Computed values

PBE+D3(BJ) run on SnPtS3Se (Pm), sheet, 2 layers finished: cleavage energy = 0.45 J/m²